## S4 Si1 Tl4 (Cc)
r2SCAN+rVV10 results
ΔE<sub>hull</sub>: 0.0 meV atom⁻¹
cohesion energy: 3.57 eV/atom
mass per unit volume: 6.67 g/cm³
formation enthalpy with spin-orbit coupling: -0.565 eV/atom
expt.: S4 Si1 Tl4 (monoclinic): density 6.59 g/cm³ (calculated from lattice parameters, X-ray)

## interface between a-Si<sub>0.9</sub>Hf<sub>0.1</sub>O<sub>2</sub> and Si
dielectric-dependent PBE0 results
remark: a learned potential made the glass; this method failed its lab check
calculated band-gap energy of the gate insulator: 9.132 eV